First-principles data

Zr₅Rh₄Co (P4/mmm) by PET-OMat-S (machine-learned potential) (remark: without LO-TO splitting) → top optical phonon 201 cm⁻¹
Co2Si on 3C-SiC(001) by DFT (r2SCAN) → interface energy 1.85 J/m²